## MgCdSe<sub>2</sub> [No. 115], hole transport
r2SCAN + spin-orbit coupling results
Seebeck coefficient at 900 K and a carrier concentration of 1e+18 cm⁻³: 733 μV/K
Seebeck coefficient at 900 K and a carrier concentration of 1e+19 cm⁻³: 535 μV/K
Seebeck coefficient at 900 K and a carrier concentration of 1e+20 cm⁻³: 340 μV/K
Seebeck coefficient at 900 K and a carrier concentration of 1e+21 cm⁻³: 169 μV/K

## ScCuGe [No. 189], hole transport
r2SCAN + spin-orbit coupling results
remark: The undoped crystal's own electrons and holes change the coefficient by 10 μV/K or more up to 10²¹ per cm³ at 300 K, up to 10²¹ at 600 K and up to 10²¹ at 900 K, and the second set's often at heavier doping and lower temperature too. Those values, of which some even have their sign reversed, hang on the overlap, and on giving electrons and holes the same relaxation time. r2SCAN can close a real gap. HSE06 gives these bands no gap
Seebeck coefficient at 900 K and a carrier concentration of 1e+18 cm⁻³: -8 μV/K
Seebeck coefficient at 900 K and a carrier concentration of 1e+19 cm⁻³: -7 μV/K
Seebeck coefficient at 900 K and a carrier concentration of 1e+20 cm⁻³: -6 μV/K
Seebeck coefficient at 900 K and a carrier concentration of 1e+21 cm⁻³: 20 μV/K